Simulation summary

| Formula | Functional | Remark | Result |
|---|---|---|---|
| amorphous B55Al24Ge12Si9 oxide | r²SCAN+rVV10 | a learned potential made the glass; the cells have voids | harmonic heat capacity (500 K) 1.00 J/(g K); harmonic heat capacity (600 K) 1.07 J/(g K) |
| melt-quenched amorphous Al0.53B0.4Si0.07O1.53 | r²SCAN+rVV10 | a learned potential made the glass | harmonic heat capacity (500 K) 1.08 J/(g K); harmonic heat capacity (600 K) 1.16 J/(g K) |
| a-Co0.57Ni0.27Y0.16 | r2SCAN | a learned potential made the glass | harmonic heat capacity (100 K) 0.241 J/(g K); harmonic heat capacity (150 K) 0.308 J/(g K); harmonic heat capacity (200 K) 0.340 J/(g K); harmonic heat capacity (250 K) 0.357 J/(g K); harmonic heat capacity (300 K) 0.367 J/(g K); harmonic heat capacity (400 K) 0.377 J/(g K) |
| melt-quenched amorphous Ge0.23Sb0.47Te0.3 | r²SCAN+rVV10 | a learned potential made the glass | harmonic heat capacity (500 K) 0.220 J/(g K); harmonic heat capacity (600 K) 0.221 J/(g K) |
| a-Ti0.3Cu0.2Ni0.2Nb0.15Zr0.15 | r2SCAN | a learned potential made the glass | harmonic heat capacity (100 K) 0.238 J/(g K); harmonic heat capacity (150 K) 0.300 J/(g K); harmonic heat capacity (200 K) 0.330 J/(g K); harmonic heat capacity (250 K) 0.345 J/(g K); harmonic heat capacity (300 K) 0.354 J/(g K); harmonic heat capacity (400 K) 0.363 J/(g K) |
| amorphous Ge6Te77S17 | r²SCAN+rVV10 | a learned potential made the glass; the alloy has partly unmixed | harmonic heat capacity (100 K) 0.180 J/(g K); harmonic heat capacity (150 K) 0.202 J/(g K); harmonic heat capacity (200 K) 0.212 J/(g K); harmonic heat capacity (250 K) 0.218 J/(g K); harmonic heat capacity (300 K) 0.222 J/(g K); harmonic heat capacity (400 K) 0.225 J/(g K) |
| a-Co0.42Fe0.38B0.2 | r2SCAN | a learned potential made the glass | harmonic heat capacity (500 K) 0.488 J/(g K); harmonic heat capacity (600 K) 0.497 J/(g K) |
| melt-quenched amorphous Ti0.68Nb0.32O2.16 | r²SCAN+rVV10 | a learned potential made the glass | harmonic heat capacity (500 K) 0.715 J/(g K); harmonic heat capacity (600 K) 0.742 J/(g K) |
| amorphous Al67Li20Ti13 oxide | r²SCAN+rVV10 | a learned potential made the glass | harmonic heat capacity (500 K) 1.05 J/(g K); harmonic heat capacity (600 K) 1.10 J/(g K) |
| melt-quenched amorphous Ge0.5Si0.11Se0.39 | r²SCAN+rVV10 | a learned potential made the glass | harmonic heat capacity (500 K) 0.346 J/(g K); harmonic heat capacity (600 K) 0.348 J/(g K) |